First-principles data

## CuHg2BS4 (I-4), self-trapped electron polaron
r²SCAN results
remark: no self-trapped carrier was found
trapping energy: 0.00 eV

## ordered AgIn0.5Ga0.5Te2 (I-4), self-trapped electron polaron
r2SCAN+rVV10 results
remark: no self-trapped carrier was found
trapping energy: 0.00 eV

## epsilon-bismuth trioxide (Pccn), self-trapped electron polaron
r²SCAN results
remark: no self-trapped carrier was found
trapping energy: 0.00 eV

## DyPS4 (I41/acd), self-trapped hole
r²SCAN results
trapping energy: 0.19 eV
level above valence band: 0.92 eV
distortion energy: 0.73 eV

## ordered Bi2Se1.5S1.5 (Pmc2_1), self-localized hole
r2SCAN+rVV10 results
remark: no self-trapped carrier was found
trapping energy: 0.00 eV